First-principles data

At the DFT-HSE06 level, monoclinic Ge₂PbRb₂Se₄ in C2/m shows a unit cell volume of 546.7 Å³ and a number of formula units Z of 2.

At the DFT-PBEsol level, orthorhombic In₆YZr₅ in Immm shows a unit cell volume (Z = 2) of 523.7 Å³ and a volume per atom of 21.82 Å³.

At the PET-MAD-S 1.6 (machine-learned potential) level, tetragonal Ba₂O₆SnTi in P4/mmm shows a unit cell volume of 134.5 Å³ and a number of formula units Z of 1.

At the optPBE-vdW level, orthorhombic B₄Co₂LaRu₂Y in C222 shows a unit cell volume (20 atoms) of 281.8 Å³.